Simulation summary

Nb$_{2}$NiS$_{5}$ (Cmcm)
functional: r2SCAN+rVV10
3d orbital population per Ni atom (occupied states): 8.7
mean energy of the filled nickel 3d states measured from the Fermi level: -2.39 eV
4d orbital population per Nb atom (occupied states): 3.9
3p orbital population per S atom (occupied states): 4.4
mean energy of the filled sulfur 3p states measured from the Fermi level: -3.58 eV

LiAlOS (Pmc2$_{1}$)
functional: DFT-r2SCAN
3p orbital population per Al atom (occupied states): 1.1
VBM-referenced center of mass of the occupied Al 3p partial DOS: -4.76 eV
2p orbital population per O atom (occupied states): 5.3
VBM-referenced center of mass of the occupied O 2p partial DOS: -3.39 eV
3p orbital population per S atom (occupied states): 5.0
VBM-referenced center of mass of the occupied S 3p partial DOS: -1.70 eV

Sc$_{2}$AgIn (P4/mmm)
functional: DFT-r2SCAN
5p orbital population per In atom (occupied states): 2.6
mean energy of the filled indium 5p states measured from the Fermi level: -2.47 eV

MgAuBi (F$\bar{4}$3m)
functional: r2SCAN+rVV10
5d orbital population per Au atom (occupied states): 9.6
mean energy of the filled gold 5d states measured from the Fermi level: -5.73 eV
6s orbital population per Bi atom (occupied states): 1.9
mean energy of the filled bismuth 6s states measured from the Fermi level: -11.73 eV
6p orbital population per Bi atom (occupied states): 4.1
mean energy of the filled bismuth 6p states measured from the Fermi level: -3.67 eV

Ca$_{2}$IrSi (R3m)
functional: r2SCAN+rVV10
5d orbital population per Ir atom (occupied states): 8.4
mean energy of the filled iridium 5d states measured from the Fermi level: -2.97 eV
3p orbital population per Si atom (occupied states): 3.3
mean energy of the filled silicon 3p states measured from the Fermi level: -3.45 eV

dicalcium diborate (P2$_{1}$/c)
functional: DFT-r2SCAN
2p orbital population per B atom (occupied states): 1.1
VBM-referenced center of mass of the occupied B 2p partial DOS: -4.27 eV
2p orbital population per O atom (occupied states): 5.1
VBM-referenced center of mass of the occupied O 2p partial DOS: -2.47 eV

Ra2CuGe2O7 (P-421m)
functional: r2SCAN+U
3d orbital population per Cu atom (occupied states): 9.2
VBM-referenced center of mass of the occupied Cu 3d partial DOS: -2.84 eV
4s orbital population per Ge atom (occupied states): 0.5
VBM-referenced center of mass of the occupied Ge 4s partial DOS: -6.71 eV
4p orbital population per Ge atom (occupied states): 1.0
VBM-referenced center of mass of the occupied Ge 4p partial DOS: -3.65 eV

Ba$_{2}$In$_{4}$GaSn$_{3}$ (P$\bar{4}$m2)
functional: DFT-r2SCAN
4s orbital population per Ga atom (occupied states): 1.4
mean energy of the filled gallium 4s states measured from the Fermi level: -5.66 eV
4p orbital population per Ga atom (occupied states): 2.2
mean energy of the filled gallium 4p states measured from the Fermi level: -2.58 eV
5s orbital population per Sn atom (occupied states): 1.4
mean energy of the filled tin 5s states measured from the Fermi level: -7.64 eV